First-principles data

According to r2SCAN, Al4CoTi(010) in Amm2, No. 38 (3.9 Å thick) has a mean distance to the nearest neighbour of 2.438 Å, a distance between the film's outermost nuclei of 2.963 Å and a shortest distance between two atoms of 2.354 Å.

According to r2SCAN, AgCo7 in Fm-3m, No. 225 (lattice parameters set to Co7Cu values) has a mean distance to the nearest neighbour of 2.488 Å and a mean distance from the Ag site to its 12 nearest neighbours of 2.488 Å.

According to HSE06, ZnNaKO2(010) in C2/c, No. 15 (9.6 Å thick) has a mean distance to the nearest neighbour of 2.182 Å, a distance between the film's outermost nuclei of 8.972 Å and a shortest distance between two atoms of 1.964 Å.